tetragonal titanium vanadium germanide TiVGe [I4/mmm, no. 139], +6.75% shear, axes [100] and [001] by PBEsol => density of states within about 0.2 eV of the Fermi level 0.599 states/eV per atom, energy relative to the unstrained cell 17.43 meV/atom, shear stress 5.588 GPa
orthorhombic Pd-Cd-In compound Pd2CdIn5 [Amm2, no. 38] by MGGAC => density of states within about 0.2 eV of the Fermi level 0.332 states/eV per atom